We ran r²SCAN on Ru2Ac5O12 (C2/m, No. 12) and found that its magnitude of m_s(Ru) with SOC is 1.33 Bohr magnetons.

When Ir5TaTi6 (Immm, No. 71) is calculated with r²SCAN, the imaginary dielectric function ε_2 (interband only) at 0.5 eV is 49, the imaginary dielectric function ε_2 (interband only) at 0.75 eV is 45, the imaginary dielectric function ε_2 (interband only) at 1 eV is 50, the imaginary dielectric function ε_2 (interband only) at 1.25 eV is 45, the imaginary dielectric function ε_2 (interband only) at 1.5 eV is 40 and the imaginary dielectric function ε_2 (interband only) at 2 eV is 34.

When MgGeO3 (P21/m) is calculated with LDA, the frequency of the lowest Γ-point optical mode (negative values denote imaginary frequencies) is 89.52 cm^-1.

When IrSrGe3 (I4mm, No. 107) is calculated with r²SCAN, the DOS at E_F with SOC is 0.33 per eV per atom.

When Sn6Ru4Sr (I-42m, No. 121) is calculated with r²SCAN, the V_zz(Sr) is 7.90 ×10²¹ V/m², the Sr-site field-gradient asymmetry parameter is 0.00, the magnitude of e²qQ/h at the Sr site is 58.3 MHz, the frequency of the uppermost Sr NQR line is 9.71 MHz, the V_zz(Ru) is 5.19 ×10²¹ V/m² and the Ru-site field-gradient asymmetry parameter is 0.00.

We ran r²SCAN on Mn migration by the interstitial mechanism in GaAs (F-43m) (zinc-blende, charge +1, unpaired electrons: 4) and found that its barrier to long-range migration in three dimensions is 0.32 eV.

We ran r2SCAN+SOC on Ge4SiS6 (Cc, No. 9) and found that its intrinsic thermopower at 900 K is -355 μV/K.

When CoIn2TeO8 (Cmmm) is calculated with r2SCAN+U, the largest spin magnetic moment in an atom-centered sphere is 2.45 Bohr magnetons.

We ran r2SCAN shifted to the HSE06 gap on Pd3BaNa4F12 (Im-3, No. 204) and found that its zero-frequency electronic refractive index is 1.59, its high-frequency relative permittivity is 2.53, its refractive index at 589 nm is 1.61, its Abbe number (ν_d) is 42, its direct absorption onset at α = 1 μm⁻¹ is 3.83 eV and its computed onset energy in excess of the band gap E_g is 0.02 eV.

We ran r²SCAN on ordered Mg0.5Zn0.5Te0.5Se0.5 (Pca2_1, No. 29) (temperature: 300) and found that its largest eigenvalue of κ_lat (r2SCAN, phonon BTE, T = 300 K) is 9.98 W/m-K, its direction-averaged phonon thermal conductivity of the isotopically pure crystal at 300 K from the Boltzmann transport equation with r2SCAN is 9.05 W/m-K, its four-phonon scattering fraction for heat-carrying modes at 300 K from the Boltzmann transport equation with r2SCAN is 12.8 %, its mean free path above which phonons carry half of the heat at 300 K (Boltzmann transport, r²SCAN) is 131.3 nm, its a-axis lattice thermal conductivity at 300 K (r2SCAN, phonon BTE) is 8.34 W/m-K and its κ_lat,b (300 K, BTE, r2SCAN) is 7.69 W/m-K.

We ran WC on Pt2BaB2C (I4/mmm, No. 139) and found that its density of states within about 0.2 eV of the Fermi energy is 0.163 states/eV per atom.

We ran r2SCAN+rVV10 with HSE06 band edges on the BaZnO2(10-10)/InGaO3(0001) heterointerface and found that its ΔE_v (BaZnO2 relative to InGaO3) is 0.66 eV and its ΔE_c (BaZnO2 relative to InGaO3) is 1.34 eV.

When Mg2Mn3VS8 (C2/m) is calculated with r²SCAN, the 11 component of the elastic stiffness tensor in Voigt notation is 116 GPa, the 12 component of the elastic stiffness tensor in Voigt notation is 53.4 GPa, the 13 component of the elastic stiffness tensor in Voigt notation is 47.8 GPa, the 22 component of the elastic stiffness tensor in Voigt notation is 122 GPa, the 23 component of the elastic stiffness tensor in Voigt notation is 45.0 GPa and the 33 component of the elastic stiffness tensor in Voigt notation is 123 GPa.

We ran PBEsol+D3(BJ) on Cu2ZnSiTe3S (Pc, No. 7) and found that its harmonic mean of the directional hole effective masses is 0.288 m₀.

We ran r²SCAN on the InGaP2(001)–Cr interface and found that its γ_int is 1.06 J/m².

We ran r²SCAN on ordered In0.5Al0.5PS4 (P222, No. 16) (remark: signs depend on the cell's orientation) and found that its nonlinear optical coefficient d14 is 2.79 pm/V.

When CrGaSiO5 (Pnnm, No. 58) is calculated with r²SCAN, the largest atomic magnetic moment is 2.33 Bohr magnetons, the net magnetization is 0.00 T and the energy advantage of parallel spin alignment over the best alternative arrangement is -33 meV per magnetic atom.

We ran r2SCAN+rVV10 on a Pt(111)/BeSe(110) junction, coincidence cell 2 and found that its minimum atom–atom distance between film and substrate is 2.22 angstrom and its interface dipole is 1.02 eV.

When Ag2ZnIn2S5 (Cm) is calculated with r²SCAN, the highest LO frequency of the IR-active modes is 354 cm^-1.

We ran r²SCAN on PtMgSr2 (Cmcm, No. 63) and found that its CIELAB lightness is 77, its a* coordinate in CIELAB color space is 6, its yellowness (b*) is 7 and its C* (CIELAB color) is 9.

We ran r²SCAN on KNaSmTaO5 (P4/nmm) and found that its K c-axis RMS displacement at 298 K is 0.212 angstrom, its rms displacement of K perpendicular to c at 298 K is 0.123 angstrom, its Na c-axis RMS displacement at 298 K is 0.093 angstrom, its rms displacement of Na perpendicular to c at 298 K is 0.092 angstrom, its Sm c-axis RMS displacement at 298 K is 0.084 angstrom and its rms displacement of Sm perpendicular to c at 298 K is 0.069 angstrom.

When MgTe (F-43m) is calculated with PBEsol (remark: without LO-TO splitting), the highest-frequency Γ mode without LO–TO splitting is 238 cm^-1. When MgTe (phase not stated) is measured, the zone-centre TO phonon is 235 cm⁻¹ (300 K, Raman spectroscopy).

When Os2K4O9 (C2, No. 5) is calculated with r²SCAN, the E_above_hull is 6 meV/atom, the atomization energy per atom is 4.54 eV per atom, the mass density is 4.44 g/cm^3 and the formation energy per atom including spin-orbit coupling is -1.530 eV per atom.

We ran r²SCAN on CsTl3Se2O6 (P-3, No. 147) and found that its m_e* is 1.40 m₀.

When C8H10N2 (P21/c) is calculated with r2SCAN+rVV10, the average frequency weighted by the C partial VDOS is 827 cm^-1, the average frequency weighted by the H partial VDOS is 1702 cm^-1 and the average frequency weighted by the N partial VDOS is 513 cm^-1.

When IrYAs (I4_1md, No. 109) is calculated with r²SCAN, the reflectance (λ = 450 nm) is 41 %, the reflectance (λ = 550 nm) is 49 %, the reflectance (λ = 633 nm) is 46 % and the reflectance (λ = 650 nm) is 47 %.

When the (10-10) facet of Al3MoHf2 (P6_3/mmc, No. 194) is calculated with r²SCAN, the surface energy per unit area is 1.83 J/m².

We ran r²SCAN on AlInCu2Se4 (I-4, No. 82) and found that its frequency of the strongest IR mode is 343 cm^-1, its maximum IR mode intensity is 606 km/mol, its ΣI_IR is 1501 km/mol and its highest LO frequency of the IR-active modes is 358 cm^-1.

We ran r2SCAN+rVV10 on the (210) facet of TlTe (Fm-3m, No. 225) and found that its E_vac − E_F is 4.92 eV.

When BiSnSr4 (P4/mmm, No. 123) is calculated with r²SCAN, the V_zz(Bi) is -0.57 ×10²¹ V/m², the Bi-site field-gradient asymmetry parameter is 0.00, the magnitude of e²qQ/h at the Bi site is 5.86 MHz and the frequency of the uppermost Bi NQR line is 0.976 MHz.

When Co5Te8 (C2/m, No. 12) is calculated with PET-OMat-S (machine-learned potential), the modulus of rigidity (Hill average) is 31.35 GPa, the Young's modulus E in the Hill approximation is 79.75 GPa, the Poisson's ratio (Voigt–Reuss–Hill average) is 0.272, the polycrystalline P-wave velocity is 3.551 km s⁻¹, the transverse elastic wave velocity in the polycrystal is 1.987 km s⁻¹ and the θ_D from the mean sound velocity is 238.1 K.

We ran optB88-vdW on vacancy-ordered double perovskite Cs2HfBr6 (Fm-3m) and found that its computed energy band gap is 3.20 eV.